When CoSn2 is calculated with r2SCAN, the relative formation volume ΔVf/V_elements is -17.82 %, the enthalpy of formation is 7.44 kJ/mol and the energy above the convex hull of competing phases is 9.78 kJ/mol.
When stoichiometric Pd5Al is calculated with r2SCAN, the relative formation volume ΔVf/V_elements is -3.07 %, the enthalpy of formation is -274.2 kJ/mol, the energy above the convex hull of competing phases is -31.8 kJ/mol, the Young's modulus E is 149 GPa, the K is 177 GPa and the shear modulus (μ) is 55 GPa.
When Pb-substituted AgIn2 (6 of 16 In sites) is calculated with r2SCAN, the relative formation volume ΔVf/V_elements is -2.55 %, the enthalpy of formation is -0.00632 eV/atom and the energy above the convex hull of competing phases is 0.029 eV/atom.
We ran r2SCAN on co-substituted NiAl3 (Co on 2/8 Ni sites, In on 10/24 Al sites) (remark: it fails the test of stability) and found that its relative formation volume ΔVf/V_elements is -7.72 %, its enthalpy of formation is -0.219 eV/atom and its energy above the convex hull of competing phases is 0.18 eV/atom.
We ran r2SCAN on PtAl2 and found that its relative formation volume ΔVf/V_elements is 9.19 %, its enthalpy of formation is -279.57 kJ/mol, its energy above the convex hull of competing phases is -8.58 kJ/mol, its Young's modulus E is 120.400 GPa, its K is 141.8 GPa and its shear modulus (μ) is 44.3 GPa.
When Fe-substituted Ag9In4 (7 of 36 Ag sites) is calculated with r2SCAN (remark: it fails the test of stability), the relative formation volume ΔVf/V_elements is -5.91 %, the enthalpy of formation is 0.0310 eV/atom and the energy above the convex hull of competing phases is 0.078 eV/atom.
We ran r2SCAN on AuSn with Co on 5 of 10 Au sites and found that its relative formation volume ΔVf/V_elements is -7.45 %, its enthalpy of formation is -0.1013 eV/atom and its energy above the convex hull of competing phases is 0.027 eV/atom.
We ran r2SCAN on stoichiometric PtSn and found that its relative formation volume ΔVf/V_elements is -5.33 %, its enthalpy of formation is -129.20 kJ/mol, its energy above the convex hull of competing phases is -24.80 kJ/mol, its Young's modulus E is 132.800 GPa, its K is 145.3 GPa and its shear modulus (μ) is 49.3 GPa.